DFT results

r2SCAN+rVV10 gives Ba₂LaInTe₄ (space group P2/m) a band centre from the valence band top (filled shells, In 5s) of -3.29 eV, an electrons per atom (filled shells, In 5p) of 1.2, an electrons per atom (filled shells, Te 5s) of 1.8, a band centre from the valence band top (filled shells, Te 5s) of -10.86 eV, an electrons per atom (filled shells, Te 5p) of 4.9 and a band centre from the valence band top (filled shells, Te 5p) of -2.49 eV.
r2SCAN+rVV10 predicts that TlDySiS4 (space group P21/m) has a band centre from the valence band top (filled shells, S 3p) of -2.10 eV.
r2SCAN+rVV10 predicts that KLaTe₂ (space group R3̄m) has a band centre from the valence band top (filled shells, Te 5s) of -9.60 eV, an electrons per atom (filled shells, Te 5p) of 4.8 and a band centre from the valence band top (filled shells, Te 5p) of -1.20 eV.
r2SCAN+rVV10 predicts that In₂Te₃ (space group Imm2) has a band centre from the valence band top (filled shells, Te 5p) of -2.70 eV.
r2SCAN+rVV10 gives Cs₂NaTl₃Cl₆ (space group C2/m) a band centre from the valence band top (filled shells, Cl 3p) of -1.41 eV.
r2SCAN meta-GGA predicts that BaRuV₂O₈ (space group P3̄) has a band centre from the valence band top (filled shells, O 2p) of -3.85 eV.
r2SCAN+rVV10 gives Sr5Bi2Te2S6 (space group P-3m1) a band centre from the valence band top (filled shells, Te 5p) of -1.93 eV, an electrons per atom (filled shells, S 3p) of 5.3 and a band centre from the valence band top (filled shells, S 3p) of -2.18 eV.
r2SCAN meta-GGA predicts that Cu6PS5Br (space group R3c) has a band centre from the valence band top (filled shells, Br 4p) of -3.48 eV.
r2SCAN+rVV10 predicts that K3GeTe3 (space group C2/c) has a band centre from the valence band top (filled shells, Te 5s) of -9.94 eV, an electrons per atom (filled shells, Te 5p) of 4.8 and a band centre from the valence band top (filled shells, Te 5p) of -1.26 eV.
r2SCAN meta-GGA predicts that AgAlSeS (space group I212121) has a band centre from the valence band top (filled shells, S 3p) of -3.14 eV.
r2SCAN meta-GGA predicts that AgPbSbS₃ (space group P2₁/c) has a band centre from the valence band top (filled shells, Sb 5s) of -8.64 eV, an electrons per atom (filled shells, Sb 5p) of 2.4, an electrons per atom (filled shells, S 3p) of 4.7 and a band centre from the valence band top (filled shells, S 3p) of -3.06 eV.
r2SCAN+rVV10 gives Tl₄SeI₂ (space group Pbam) a band centre from the valence band top (filled shells, I 5p) of -2.12 eV.
r2SCAN+rVV10 gives KLaGeS₄ (space group P2₁) a band centre from the valence band top (filled shells, Ge 4s) of -9.76 eV, an electrons per atom (filled shells, Ge 4p) of 2.2, an electrons per atom (filled shells, S 3p) of 4.7 and a band centre from the valence band top (filled shells, S 3p) of -1.76 eV.
r2SCAN+U gives RbKNpBr₆ (space group P3̄1c) a band centre from the valence band top (filled shells, Np 5f) of -0.93 eV, an electrons per atom (filled shells, Br 4p) of 5.4 and a band centre from the valence band top (filled shells, Br 4p) of -1.10 eV.
r2SCAN+rVV10 gives AgSnSbSe₃ (space group P2₁/m) a band centre from the valence band top (filled shells, Sb 5s) of -8.64 eV, an electrons per atom (filled shells, Sb 5p) of 2.5, an electrons per atom (filled shells, Se 4p) of 4.5 and a band centre from the valence band top (filled shells, Se 4p) of -2.91 eV.
r2SCAN meta-GGA gives AgCrHfS₄ (space group P2) a band centre from the valence band top (filled shells, S 3p) of -2.98 eV.
r2SCAN+rVV10 gives K₂CaCeSe₄ (space group P2/m) a band centre from the valence band top (filled shells, Se 4p) of -1.18 eV.
r2SCAN+rVV10 predicts that tetragonal AgInSe₂ has a band centre from the valence band top (filled shells, Se 4p) of -2.85 eV.
r2SCAN+rVV10 predicts that Bi₁₂PtCl₁₂ (space group P1) has a band centre from the valence band top (filled shells, Cl 3p) of -3.73 eV.
r2SCAN+rVV10 gives RbCuPaS₃ (space group Cmcm) a band centre from the valence band top (filled shells, Pa 5f) of -1.29 eV, an electrons per atom (filled shells, S 3p) of 4.7 and a band centre from the valence band top (filled shells, S 3p) of -4.03 eV.
r2SCAN+rVV10 gives CmHI₂ (space group R3m) a band centre from the valence band top (filled shells, I 5p) of -1.87 eV.
r2SCAN+rVV10 predicts that Ge₂SeS (space group P2₁/m) has a band centre from the valence band top (filled shells, S 3p) of -3.57 eV.
r2SCAN+rVV10 gives TlHgSbCl₆ (space group P3̄1c) a band centre from the valence band top (filled shells, Sb 5s) of -7.35 eV, an electrons per atom (filled shells, Sb 5p) of 1.9, an electrons per atom (filled shells, Cl 3p) of 5.5 and a band centre from the valence band top (filled shells, Cl 3p) of -2.63 eV.
r2SCAN meta-GGA predicts that FeU₂Se₅ (space group C2/c) has a band centre from the valence band top (filled shells, Se 4p) of -2.97 eV.
r2SCAN meta-GGA predicts that SrLuCuS₃ (space group Cmcm) has a band centre from the valence band top (filled shells, S 3p) of -3.09 eV.
r2SCAN+rVV10 gives RbK2ScI6 (space group R3) a band centre from the valence band top (filled shells, I 5p) of -0.97 eV.
r2SCAN+rVV10 gives K₃LaSb₂Te₆ (space group C2/m) a band centre from the valence band top (filled shells, Sb 5s) of -8.16 eV, an electrons per atom (filled shells, Sb 5p) of 2.6, an electrons per atom (filled shells, Te 5s) of 1.8, a band centre from the valence band top (filled shells, Te 5s) of -10.14 eV, an electrons per atom (filled shells, Te 5p) of 4.7 and a band centre from the valence band top (filled shells, Te 5p) of -1.53 eV.
r2SCAN+rVV10 predicts that RbCdScSe3 (space group P21/m) has a band centre from the valence band top (filled shells, Se 4p) of -1.85 eV.
r2SCAN+rVV10 gives TlAg2InCl6 (space group R3) a band centre from the valence band top (filled shells, In 5s) of -7.32 eV, an electrons per atom (filled shells, In 5p) of 1.4, an electrons per atom (filled shells, Cl 3p) of 5.5 and a band centre from the valence band top (filled shells, Cl 3p) of -2.85 eV.
r2SCAN+rVV10 gives Tl₅Hg₂I₄Br₅ (space group I4/mcm) a band centre from the valence band top (filled shells, I 5p) of -1.27 eV, an electrons per atom (filled shells, Br 4p) of 5.4 and a band centre from the valence band top (filled shells, Br 4p) of -1.77 eV.
r2SCAN+rVV10 gives Sb2TeSe2 (space group R-3m) a band centre from the valence band top (filled shells, Te 5p) of -2.70 eV, an electrons per atom (filled shells, Se 4p) of 4.4 and a band centre from the valence band top (filled shells, Se 4p) of -2.99 eV.
r2SCAN+rVV10 gives RbMgSbSe₃ (space group P2₁/m) a band centre from the valence band top (filled shells, Se 4p) of -1.92 eV.